Calculated properties

r2SCAN meta-GGA run on CrB-type NbB (Cmcm) finished: cell volume (Z = 4) = 91.36 Å³
SCAN run on CaSnS2 (No. 123) finished: unit-cell volume = 95.16 Å³, number of formula units Z = 1, volume per atom = 23.79 Å³
PET-OMat-S (machine-learned potential) run on hexagonal NiSe finished: conventional cell volume = 61.57 Å³, number of formula units Z = 2, volume per atom = 15.39 Å³
AM05 run on CoNiB2 (No. 123) finished: volume of the conventional unit cell = 30.21 Å³, number of formula units Z = 1
r2SCAN+rVV10 run on C14H15ClN2 (No. 4) finished: unit-cell volume (64 atoms) = 622.1 Å³
SevenNet-0 (machine-learned potential) run on Mg6Se4TeS (No. 8) finished: unit cell volume = 656.7 Å³, number of formula units Z = 2
DFT (PBE) run on Ba2Ca3Co2Sb6 (No. 55) finished: unit cell volume = 810.7 Å³, number of atoms in the cell = 26, volume per atom = 31.18 Å³
DFT (PBEsol) run on HfZrTi2O8 (No. 6) finished: unit cell volume = 127.4 Å³, number of formula units Z = 1
PET-MAD-S 1.6 (machine-learned potential) run on ordered AuGaSe1.5S0.5 (No. 42) finished: unit cell volume (32 atoms) = 1035 Å³, volume per atom = 32.33 Å³
r2SCAN meta-GGA run on LaCu5Si (No. 63) finished: cell volume (56 atoms) = 834.4 Å³
r2SCAN meta-GGA run on Ti2FePdSb2 (I-42d) finished: unit cell volume (Z = 4) = 440.2 Å³
r2SCAN meta-GGA run on YCd2 (No. 191) finished: unit cell volume = 72.93 Å³, number of formula units Z = 1, volume per atom = 24.31 Å³
r2SCAN+D3(BJ) run on LuScCCl2 (No. 10) finished: unit-cell volume = 190.0 Å³, number of formula units Z = 2
optB88-vdW run on B1 NaCl finished: unit-cell volume = 176.5 Å³, number of formula units Z = 4
PBE0 run on Ba7SrCaSi12O15(CN2)6N8 (No. 1) finished: volume of the unit cell = 943.0 Å³, number of formula units Z = 1
PBE+U run on Ca3ScNiO6 (R-3c) finished: cell volume (hexagonal axes) = 797.3 Å³, number of atoms in the cell = 66, volume per atom = 12.08 Å³